Calculations on CaSnSe$_2$ [Imma] with r2SCAN+rVV10 yield a magnetic moment per formula unit of 0.00 μB. Calculations on TiCu$_4$As$_2$P$_2$ [P3m1] with r2SCAN+rVV10 yield a total magnetic moment per formula unit of 0.00 μB. Calculations on K$_3$AsS$_3$ [P2$_1$3] with r²SCAN yield a magnetic moment per formula unit of 0.00 μB. With r2SCAN+D4, we obtain for CuNbBr$_6$ [P1] a magnetic moment of 0.00 μB per formula unit. With r²SCAN, we obtain for T′-Nd$_2$CuO$_4$ (remark: 4f moments left out) a net magnetic moment of 0.00 μB per formula unit. With PBE+U, we obtain for CsCo$_2$F$_7$ [Cmmm] a net magnetic moment of 0.00 μB/formula unit. With WC, we obtain for BaLaMn$_2$S$_5$ [P4/mmm] (remark: other calculations of this phase find no net moment) a total spin moment of 8.38 μB per formula unit. With HISS, we obtain for NiPbF$_6$ [R-3] (remark: other calculations of this phase find no net moment) a net magnetic moment of 2.0 μB/formula unit. Calculations on Li5Cu(PO4)(P2O7) [P-1] with r2SCAN+U yield a magnetic moment of 1.0 μB per formula unit. Calculations on FeAl$_2$ [Pnma] with r²SCAN yield a net magnetic moment of 0.00 μB per formula unit. Calculations on Co(HSeO$_3$)$_2$·2H$_2$O [P2$_1$/c] with r2SCAN+U+rVV10 yield a magnetic moment of 3.00 μB/formula unit. Calculations on Ta$_2$Fe$_3$Al [P6$_3$/mmc] with r²SCAN yield a total spin moment per formula unit of 0.00 μB.